DFT results

| formula | symmetry | case | experiment | functional | calculated energy band gap [eV] |
|---|---|---|---|---|---|
| trigonal MgAs2O6 | P-31m | - | - | DFT-HSE06 | 5.3 |
| monoclinic N3H20Si4Cl3 | P2 | - | - | r2SCAN+rVV10 | 3.3 |
| LuPaO4 | P4/mmm | - | - | DFT-HSE06 | 3.9 |
| hexagonal ZnCd | P-6m2 | (11-20) face, thickness t = 10.2 Å | - | DFT-r2SCAN | 0.0 |
| cubic CdS | Pm-3n | - | CdS (wurtzite, P63mc): band gap = 2.45 eV | DFT-HSE06 | 2.3 |
| MgNbS2Cl | P3m1 | - | - | DFT-HSE06 | 1.3 |
| tetragonal CdO | P4/nmm | - | CdO (Fm-3m): optical gap = 2.5 eV (direct) | HSE06+SOC | 0.0 |
| tetragonal PuB4 | P4/mbm | - | - | DFT-PBE | 0.0 |
| Ca3Y4Te9 | R-3m | - | - | DFT-HSE06 | 1.7 |
| monoclinic GeSiO4 | Cc | - | - | PBE+U | 4.0 |
| wurtzite BeO | - | (0001) biaxial strain, ε_∥ = -1.5%, ε_⊥ = 0 | unstrained BeO (P63mc): band gap = 10.5 eV | HSE06@PBE | 9.8 |
| gamma-AlTi | P4/mmm | under 2 GPa pressure | AlTi (phase not stated) at ambient pressure: band gap = 0 eV (metallic, no gap) | vdW-DF-cx | 0.0 |
| rhombohedral IrNaS2 | R-3m | - | - | an optimally tuned hybrid with spin-orbit coupling | 1.9 |
| SrMg3GeN4 | Cm | - | - | DFT-HSE06 | 2.4 |
| rhombohedral InKS2 | R-3m | - | - | DFT-HSE06 | 2.9 |
| cubic Ca3AsSb | Pm-3m | under uniaxial strain of -2.4% in the [110] direction | - | GW (G0W0@PBE) | 0.9 |